Calculated properties

Q: What does DFT (r2SCAN) give for tetragonal V2NiGa (P4/mmm)?
A: The E_hull is 12 meV atom⁻¹, the cohesive energy (E_coh) is 4.50 eV atom⁻¹, the electronic DOS g(E_F) is 0.92 per eV per atom, the unrenormalized Sommerfeld coefficient γ_0 is 8.68 mJ/(mol K²) and the ρ is 7.48 g/cc.

Q: What does DFT (r2SCAN) give for tetragonal Y2MgPd (P4/mmm)?
A: The E_hull is 39 meV atom⁻¹, the cohesive energy (E_coh) is 4.01 eV atom⁻¹, the electronic DOS g(E_F) is 0.58 per eV per atom, the unrenormalized Sommerfeld coefficient γ_0 is 5.44 mJ/(mol K²) and the ρ is 5.24 g/cc.